## cubic GaN (110)/SiC (110) (F-43m) heterointerface
r²SCAN+rVV10 with dielectric-dependent hybrid r²SCAN band edges results
remark: this method missed its lab check
conduction offset (film less substrate): -0.15 eV
lab value: the interface of SiC with GaN: conduction band offset 0.62 eV (in size, on 6H-SiC, type-II)

## InP (110)/cubic CdS (110) heterointerface
r²SCAN+rVV10 with dielectric-dependent hybrid r²SCAN band edges results
remark: this method missed its lab check
conduction offset (film less substrate): 0.06 eV
lab value: the interface of InP with CdS: conduction band offset 0.3 eV (CdS's edge is the higher, (110) face, crystalline CdS on InP(110), photoemission)

## hexagonal MoS2 (0001)/4H SiC (0001)A heterointerface
HSE06 results
remark: this method missed its lab check
conduction offset (film less substrate): -1.31 eV

## CdGeAs2 (101)/AgAlSe2 (101) heterointerface, coincidence cell 2
HSE06 results
remark: this method missed its lab check
conduction offset (film less substrate): -1.25 eV

## F-43m CdS(100) on F-43m CdSe(100), fit 4
r²SCAN+rVV10 with dielectric-dependent hybrid r²SCAN band edges results
remark: this method missed its lab check
conduction offset (film less substrate): 0.28 eV